Computed values

When Ca9W2O9 (space group P4/nmm) is calculated with r²SCAN, the unit cell volume is 560.8 Å³ and the number of atoms in the cell is 40.
When B1 Li2 O3 Rb1 (space group Pnma, no. 62) is calculated with r2SCAN+rVV10, the unit cell volume is 332.9 Å³, the number of atoms in the cell is 28 and the volume per atom is 11.89 Å³.
We ran r²SCAN on O16 V7 W1 (space group Fmmm, no. 69) and found that its unit cell volume (96 atoms) is 961.9 Å³ and its volume per atom is 10.02 Å³.
We ran HSE on Ca2Ti2O5 (space group P4/mmm) and found that its unit cell volume (Z = 1) is 108.4 Å³.
We ran HSE on Ru4 Ti1 W3 (space group I4/mmm, no. 139) and found that its unit cell volume (16 atoms) is 234.3 Å³.
We ran LDA on Hf2 O8 Si1 Sn1 (space group C2/m, no. 12) and found that its unit cell volume is 261.5 Å³ and its number of formula units Z is 2.
We ran GGA-PBEsol on Fe6 Pd1 Pt1 (space group Fm3̄m, no. 225) and found that its unit cell volume (Z = 4) is 396.0 Å³ and its volume per atom is 12.37 Å³.
When Li3CuI4 (space group Amm2) is calculated with HSE, the unit cell volume is 503.5 Å³ and the number of formula units Z is 2.
We ran r²SCAN on vanadium(II) sulfide (space group P6₃/mmc, no. 194) and found that its unit cell volume (4 atoms) is 62.68 Å³ and its volume per atom is 15.67 Å³.
We ran r2SCAN+rVV10 on F1 Hf1 O2 Rb1 (space group Pmma, no. 51) and found that its unit cell volume (Z = 2) is 145.8 Å³.
We ran GFN1-xTB (tight binding) on beta1-trinickel silicide and found that its unit cell volume is 50.63 Å³, its number of formula units Z is 1 and its volume per atom is 12.66 Å³.
When Ca1 Ge1 Mg1 (space group P6̄2m, no. 189) is calculated with SOGGA11, the unit cell volume is 223.8 Å³, the number of formula units Z is 3 and the volume per atom is 24.86 Å³.
When O7 Os2 Sc2 (space group Fd3̄m, no. 227) is calculated with GGA-PBEsol (remark: doubtful), the unit cell volume is 954.6 Å³, the number of atoms in the cell is 88 and the volume per atom is 10.85 Å³.
When YAlO3 (space group Imma) is calculated with GGA-PBE, the unit cell volume is 207.8 Å³ and the number of formula units Z is 4.
We ran GGA-PBEsol on spinel Sc₂MgSe₄ (space group Fd3̄m, no. 227) and found that its unit cell volume (56 atoms) is 1364 Å³.
We ran optB86b-vdW on Al1 Mg3 Ti4 (space group P4/mmm, no. 123) and found that its unit cell volume is 142.7 Å³, its number of formula units Z is 1 and its volume per atom is 17.84 Å³.